Calculated properties

monoclinic Mg4Ni2Ga3 (space group C2/m); r2SCAN meta-GGA; Vzz at the Ni nucleus 0.75 ×10²¹ V/m²; asymmetry parameter η of the Ni EFG tensor 0.82; unsigned quadrupole coupling constant (QCC) of Ni 2.92 MHz; highest nuclear quadrupole resonance frequency of nickel 1.62 MHz
tetragonal Cu2ZnZrS4 (space group I-42m); r2SCAN meta-GGA; Vzz at the S nucleus -3.04 ×10²¹ V/m²; asymmetry parameter η of the S EFG tensor 0.79; unsigned quadrupole coupling constant (QCC) of S 5.10 MHz; highest nuclear quadrupole resonance frequency of sulfur 2.80 MHz
hexagonal Zr10Al3Sb3 (space group P-62m); r2SCAN meta-GGA; Vzz at the Al nucleus 2.11 ×10²¹ V/m²; asymmetry parameter η of the Al EFG tensor 0.75; unsigned quadrupole coupling constant (QCC) of Al 7.46 MHz; highest nuclear quadrupole resonance frequency of aluminum 2.06 MHz; Vzz at the Sb nucleus 10.5 ×10²¹ V/m²; asymmetry parameter η of the Sb EFG tensor 0.93
tetragonal MgMnInO4 (space group P4_122); r²SCAN+U; Vzz at the Mg nucleus 0.37 ×10²¹ V/m²; asymmetry parameter η of the Mg EFG tensor 0.66; unsigned quadrupole coupling constant (QCC) of Mg 1.79 MHz; highest nuclear quadrupole resonance frequency of magnesium 0.499 MHz; Vzz at the Mn nucleus -4.52 ×10²¹ V/m²; asymmetry parameter η of the Mn EFG tensor 0.08
monoclinic Li2Cd2O3 (space group C2/m); r2SCAN meta-GGA; Vzz at the Li nucleus -0.134 ×10²¹ V/m²; asymmetry parameter η of the Li EFG tensor 0.12; unsigned quadrupole coupling constant (QCC) of Li 0.130 MHz; highest nuclear quadrupole resonance frequency of lithium 0.065 MHz; Vzz at the Cd nucleus 15.9 ×10²¹ V/m²; asymmetry parameter η of the Cd EFG tensor 0.01
tetragonal FeRh4Zn2Ge (space group P4/mmm); r2SCAN meta-GGA; Vzz at the Fe nucleus 1.04 ×10²¹ V/m²; asymmetry parameter η of the Fe EFG tensor 0.00; Vzz at the Rh nucleus 1.45 ×10²¹ V/m²; asymmetry parameter η of the Rh EFG tensor 0.03; Vzz at the Ge nucleus 0.26 ×10²¹ V/m²; asymmetry parameter η of the Ge EFG tensor 0.00
Ti2MnNiIr2Ga2 (space group P-4m2); r2SCAN meta-GGA; Vzz at the Ti nucleus 0.86 ×10²¹ V/m²; asymmetry parameter η of the Ti EFG tensor 0.12; unsigned quadrupole coupling constant (QCC) of Ti 5.13 MHz; highest nuclear quadrupole resonance frequency of titanium 1.10 MHz; Vzz at the Mn nucleus 1.82 ×10²¹ V/m²; asymmetry parameter η of the Mn EFG tensor 0.00
Mn5As (space group C2/m); r2SCAN meta-GGA; Vzz at the As nucleus 5.08 ×10²¹ V/m²; asymmetry parameter η of the As EFG tensor 0.94; unsigned quadrupole coupling constant (QCC) of As 38.2 MHz; highest nuclear quadrupole resonance frequency of arsenic 21.7 MHz
hexagonal La2AgAl3 (space group P6_3/mmc); r2SCAN meta-GGA; Vzz at the Al nucleus 1.76 ×10²¹ V/m²; asymmetry parameter η of the Al EFG tensor 0.08; unsigned quadrupole coupling constant (QCC) of Al 6.25 MHz; highest nuclear quadrupole resonance frequency of aluminum 1.87 MHz
BiInSnBr6 (space group P-31c); r²SCAN+rVV10; Vzz at the Bi nucleus 0.90 ×10²¹ V/m²; asymmetry parameter η of the Bi EFG tensor 0.00; unsigned quadrupole coupling constant (QCC) of Bi 9.15 MHz; highest nuclear quadrupole resonance frequency of bismuth 1.53 MHz; Vzz at the In nucleus 0.42 ×10²¹ V/m²; asymmetry parameter η of the In EFG tensor 0.00
Ag2Al2GeS6 (space group C2/m); r2SCAN meta-GGA; Vzz at the Ag nucleus -19.2 ×10²¹ V/m²; asymmetry parameter η of the Ag EFG tensor 0.12; Vzz at the Al nucleus 1.08 ×10²¹ V/m²; asymmetry parameter η of the Al EFG tensor 0.10; unsigned quadrupole coupling constant (QCC) of Al 3.83 MHz; highest nuclear quadrupole resonance frequency of aluminum 1.15 MHz
trigonal Ti2Ru3Ga (space group P-3m1); r2SCAN meta-GGA; Vzz at the Ga nucleus -0.19 ×10²¹ V/m²; asymmetry parameter η of the Ga EFG tensor 0.00; unsigned quadrupole coupling constant (QCC) of Ga 0.778 MHz; highest nuclear quadrupole resonance frequency of gallium 0.389 MHz
monoclinic Pd2ScF8 (space group C2/m); r2SCAN meta-GGA; Vzz at the Sc nucleus -1.27 ×10²¹ V/m²; asymmetry parameter η of the Sc EFG tensor 0.77; unsigned quadrupole coupling constant (QCC) of Sc 6.76 MHz; highest nuclear quadrupole resonance frequency of scandium 1.36 MHz
tetragonal NbPt2Cu (space group I4/mmm); r2SCAN meta-GGA; Vzz at the Nb nucleus 0.39 ×10²¹ V/m²; asymmetry parameter η of the Nb EFG tensor 0.00; unsigned quadrupole coupling constant (QCC) of Nb 3.01 MHz; highest nuclear quadrupole resonance frequency of niobium 0.502 MHz; Vzz at the Cu nucleus -0.46 ×10²¹ V/m²; asymmetry parameter η of the Cu EFG tensor 0.00
orthorhombic YMg14Si (space group Amm2); r2SCAN meta-GGA; Vzz at the Y nucleus 2.49 ×10²¹ V/m²; asymmetry parameter η of the Y EFG tensor 0.74; Vzz at the Si nucleus -4.31 ×10²¹ V/m²; asymmetry parameter η of the Si EFG tensor 0.50
Ca2MgGa4Al3 (space group P-4m2); r2SCAN meta-GGA; Vzz at the Ca nucleus 0.91 ×10²¹ V/m²; asymmetry parameter η of the Ca EFG tensor 0.70; unsigned quadrupole coupling constant (QCC) of Ca 0.893 MHz; highest nuclear quadrupole resonance frequency of calcium 0.181 MHz; Vzz at the Mg nucleus -0.83 ×10²¹ V/m²; asymmetry parameter η of the Mg EFG tensor 0.00
hexagonal CaTa6Sn6 (space group P6/mmm); r2SCAN meta-GGA; Vzz at the Ca nucleus -1.18 ×10²¹ V/m²; asymmetry parameter η of the Ca EFG tensor 0.00; unsigned quadrupole coupling constant (QCC) of Ca 1.16 MHz; highest nuclear quadrupole resonance frequency of calcium 0.249 MHz; Vzz at the Ta nucleus 31.2 ×10²¹ V/m²; asymmetry parameter η of the Ta EFG tensor 0.97
rhombohedral Cs3NaNp3S8 (space group R-3m); r²SCAN+rVV10; Vzz at the Cs nucleus -13.3 ×10²¹ V/m²; asymmetry parameter η of the Cs EFG tensor 0.72; unsigned quadrupole coupling constant (QCC) of Cs 1.10 MHz; highest nuclear quadrupole resonance frequency of cesium 0.223 MHz; Vzz at the Na nucleus 0.43 ×10²¹ V/m²; asymmetry parameter η of the Na EFG tensor 0.01
rhombohedral NiTi4S8 (space group R-3m); r2SCAN meta-GGA; Vzz at the Ni nucleus -3.01 ×10²¹ V/m²; asymmetry parameter η of the Ni EFG tensor 0.00; unsigned quadrupole coupling constant (QCC) of Ni 11.8 MHz; highest nuclear quadrupole resonance frequency of nickel 5.90 MHz
Aurivillius-phase Bi2W2O9 (space group Pbcn); r2SCAN meta-GGA; Vzz at the Bi nucleus -41.1 ×10²¹ V/m²; asymmetry parameter η of the Bi EFG tensor 0.44; unsigned quadrupole coupling constant (QCC) of Bi 419 MHz; highest nuclear quadrupole resonance frequency of bismuth 68.8 MHz; Vzz at the W nucleus -27.8 ×10²¹ V/m²; asymmetry parameter η of the W EFG tensor 0.49
orthorhombic BaPd4As2 (space group Cmmm); r2SCAN meta-GGA; Vzz at the Ba nucleus -6.73 ×10²¹ V/m²; asymmetry parameter η of the Ba EFG tensor 0.22; unsigned quadrupole coupling constant (QCC) of Ba 38.4 MHz; highest nuclear quadrupole resonance frequency of barium 19.3 MHz; Vzz at the As nucleus 10.1 ×10²¹ V/m²; asymmetry parameter η of the As EFG tensor 0.43
Rb2LiCrO4 (space group Fddd); r²SCAN+U; Vzz at the Rb nucleus 5.78 ×10²¹ V/m²; asymmetry parameter η of the Rb EFG tensor 0.58; unsigned quadrupole coupling constant (QCC) of Rb 18.6 MHz; highest nuclear quadrupole resonance frequency of rubidium 9.84 MHz; Vzz at the Li nucleus -0.066 ×10²¹ V/m²; asymmetry parameter η of the Li EFG tensor 0.11
rhombohedral neodymium oxyfluoride; r2SCAN meta-GGA; Vzz at the O nucleus -0.37 ×10²¹ V/m²; asymmetry parameter η of the O EFG tensor 0.00; unsigned quadrupole coupling constant (QCC) of O 0.228 MHz; highest nuclear quadrupole resonance frequency of oxygen 0.068 MHz; Vzz at the F nucleus 0.76 ×10²¹ V/m²; asymmetry parameter η of the F EFG tensor 0.00
rhombohedral Ca3Zn2Al7 (space group R-3m); r2SCAN meta-GGA; Vzz at the Zn nucleus -3.61 ×10²¹ V/m²; asymmetry parameter η of the Zn EFG tensor 0.00; unsigned quadrupole coupling constant (QCC) of Zn 10.7 MHz; highest nuclear quadrupole resonance frequency of zinc 3.20 MHz
rhombohedral ordered Na0.5Li0.5CaCl3 (space group R3); r²SCAN+rVV10; Vzz at the Na nucleus 0.185 ×10²¹ V/m²; asymmetry parameter η of the Na EFG tensor 0.00; unsigned quadrupole coupling constant (QCC) of Na 0.466 MHz; highest nuclear quadrupole resonance frequency of sodium 0.233 MHz; Vzz at the Li nucleus 0.009 ×10²¹ V/m²; asymmetry parameter η of the Li EFG tensor 0.00
tetragonal Cu2AgAu (space group P4/mmm); r2SCAN meta-GGA; Vzz at the Cu nucleus 1.41 ×10²¹ V/m²; asymmetry parameter η of the Cu EFG tensor 0.05; unsigned quadrupole coupling constant (QCC) of Cu 7.50 MHz; highest nuclear quadrupole resonance frequency of copper 3.75 MHz; Vzz at the Ag nucleus 3.67 ×10²¹ V/m²; asymmetry parameter η of the Ag EFG tensor 0.00
trigonal BaAgInF6 (space group P312); r2SCAN meta-GGA; Vzz at the Ag nucleus 3.65 ×10²¹ V/m²; asymmetry parameter η of the Ag EFG tensor 0.00; Vzz at the Ba nucleus -1.17 ×10²¹ V/m²; asymmetry parameter η of the Ba EFG tensor 0.00; unsigned quadrupole coupling constant (QCC) of Ba 6.67 MHz; highest nuclear quadrupole resonance frequency of barium 3.33 MHz
tetragonal K10Po4Se (space group I4/m); r²SCAN+rVV10; Vzz at the Po nucleus -2.61 ×10²¹ V/m²; asymmetry parameter η of the Po EFG tensor 0.96; Vzz at the Se nucleus -0.012 ×10²¹ V/m²; asymmetry parameter η of the Se EFG tensor 0.00
tetragonal La2NbIr4Ge3 (space group P-4m2); r2SCAN meta-GGA; Vzz at the La nucleus 6.29 ×10²¹ V/m²; unsigned quadrupole coupling constant (QCC) of La 31.3 MHz; highest nuclear quadrupole resonance frequency of lanthanum 6.69 MHz; Vzz at the Nb nucleus 3.29 ×10²¹ V/m²; asymmetry parameter η of the Nb EFG tensor 0.00
Zr3Rh2IrZn3 (space group P-62m); r2SCAN meta-GGA; Vzz at the Zr nucleus -1.70 ×10²¹ V/m²; unsigned quadrupole coupling constant (QCC) of Zr 7.24 MHz; highest nuclear quadrupole resonance frequency of zirconium 2.17 MHz; Vzz at the Rh nucleus 12.6 ×10²¹ V/m²; asymmetry parameter η of the Rh EFG tensor 0.00
CsNbS3 (space group P21/m); r²SCAN+rVV10; Vzz at the Cs nucleus 4.19 ×10²¹ V/m²; asymmetry parameter η of the Cs EFG tensor 0.43; unsigned quadrupole coupling constant (QCC) of Cs 0.348 MHz; highest nuclear quadrupole resonance frequency of cesium 0.073 MHz; Vzz at the Nb nucleus 4.02 ×10²¹ V/m²; asymmetry parameter η of the Nb EFG tensor 0.75
orthorhombic La3CTe (space group Pnma); r²SCAN+rVV10; Vzz at the C nucleus -0.78 ×10²¹ V/m²; asymmetry parameter η of the C EFG tensor 0.56; Vzz at the Te nucleus -9.41 ×10²¹ V/m²; asymmetry parameter η of the Te EFG tensor 0.62